Simulation summary

Compound	Symmetry	Case	Theory	Magnetization M [μ_B/atom]
Sr₂Ru₃O₁₀	P1̄, #2	-	r2SCAN	0.0
MgCoIrSn	F4̄3m, #216	-	r2SCAN	0.0
CeCoCl₆	P1̄, #2	-	r2SCAN+U+rVV10	0.0
RaMn2Am2O7	I4/mmm	-	r2SCAN+U	0.0
CrFe₂Zn	Cmmm, #65	-	r2SCAN	1.1
FeIn₂S₄	Fd3̄m, #227	-	r2SCAN	0.0
Y3Ga5O12	Ia-3d	-	HSE06	0.0
MnZn₈	C2/m, #12	-	r2SCAN	0.0
Cs6ZnTl6Ge6	R-3	-	PBEsol	0.0
Zr₂V₃Ni	P6₃/mmc, #194	-	r2SCAN	0.0
MnO2	Fd-3m	-	r2SCAN+U	1.0
CrOBr	Pmmn	-	r2SCAN+U+rVV10	1.0
tetragonal AgGaS₂	-	-	r2SCAN+rVV10	0.0
CsCuPaSe₃	Cmcm, #63	-	r2SCAN+rVV10	0.0
Na₃CrH₆	C2/m, #12	-1.5% (001) biaxial strain	TM	0.1
β-TeO₃	-	-	rev-vdW-DF2	0.0
AcBiSc₁₄Te₁₄	Cmcm, #63	-	r2SCAN+rVV10	0.0
FeCoPd₆	P4/mmm, #123	under 7.5 GPa pressure	r2SCAN	1.0
AgRuF₅	C2/c, #15	-	r2SCAN	0.0
Ba₂OsC₂	Cmcm, #63	-	r2SCAN	0.0
L21 Ni₂VSn	-	-	LDA	0.0
Ta₅Os₈Ir₂₇	P6̄m2, #187	-	r2SCAN	0.0
Al₂WO₅	P4/mmm, #123	-	r2SCAN	0.0
stannite-type CuMn₂InSe₄	I4̄2m, #121	-2.25% (001) biaxial strain	PBEsol	0.0
Mn₃N	P6₃22, #182	-	r2SCAN	2.3
Fe₄Pt	I4/m, #87	↑↑↓ spin order	r2SCAN	0.7
KInS₂	I4/mcm, #140	-	HSE06+D3	0.0
Ti₃RhAl₃Sn₂	P6̄2m, #189	using the Sc₃RhAl₃Sn₂ cell parameters	r2SCAN+D3(BJ)	0.3
MgCd2Te3	Imm2	-	r2SCAN+rVV10	0.0
VMo₄S₄Se₆	P3m1, #156	using the VSn₄S₄Se₆ cell parameters	rev-vdW-DF2	0.3
InNiF6	R-3	-	r2SCAN+rVV10	0.4
Eu₃Ag₂	P4/mbm, #127	-	r2SCAN	4.5